Computed values

r2SCAN+rVV10 predicts that the SrZn2P2(10-11) (P-3m1)/Ba2SnO4(001) (I4/mmm) interface has a W_sep of 0.88 J m-2, a shortest interfacial contact distance of 2.12 Å and an interface dipole (ID) of 2.47 eV.

r2SCAN+rVV10 gives the Li3NbO4(110) (I-43m)/BaSiO3(001) (P2_12_12_1) interface a W_sep of 0.879 J m-2, a shortest interfacial contact distance of 1.81 Å and an interface dipole (ID) of 0.847 eV.

r2SCAN+rVV10 predicts that the Ba2ZrO4(110) (I4/mmm)/ScVO4(100) (I4_1/amd) interface has a W_sep of 1.29 J m-2, a shortest interfacial contact distance of 1.78 Å and an interface dipole (ID) of -1.14 eV.

r2SCAN+rVV10 predicts that In(101) deposited on Li-ended LiAlO2(101) (remark: this method failed a lab check: a work of adhesion's change between two substrates) has a W_sep of 0.540 J m-2, an effective work of adhesion min(W_sep, 2γ_metal) of 0.541 J m-2 and a contact angle of 87.3 degrees.